First-principles data

When rhombohedral Mn3Co4Ge in R-3m, #166 is calculated with r²SCAN, the density ρ is 8.55 g/cm³, the energy relative to the most stable decomposition products is 31 meV per atom, the cohesive energy is 4.26 eV atom⁻¹ and the electronic DOS g(E_F) is 0.55 per eV per atom.